{"formula": "monoclinic RhBiSb", "sg": "P2_1/c", "xc": "r2SCAN", "number of 4d electrons per rhodium atom in filled states": 8.4, "occupied Rh 4d band center relative to the Fermi level [eV]": -2.82, "number of 6s electrons per bismuth atom in filled states": 1.8, "occupied Bi 6s band center relative to the Fermi level [eV]": -11.27, "number of 6p electrons per bismuth atom in filled states": 3.1, "occupied Bi 6p band center relative to the Fermi level [eV]": -3.22}